crystal & symmetry & theory & result \\
\hline
CsTmMnCl$_6$ & P312, trigonal & r²SCAN+U+rVV10 & site moments without 4f moments (Mn) 4.50 μB \\
Al$_{8}$Fe$_{4}$Tb & #139 & r2SCAN & site moments without 4f moments (Tb) -0.10 μB; site moments without 4f moments (Fe) 2.01 μB \\
Fe$_{2}$HoB$_{2}$ & #139 & r2SCAN & site moments without 4f moments (Ho) -0.06 μB; site moments without 4f moments (Fe) 1.77 μB; site moments without 4f moments (B) -0.15 μB \\
Sm6RuO12 & R-3 & r2SCAN & site moments without 4f moments (Ru) 1.10 μB \\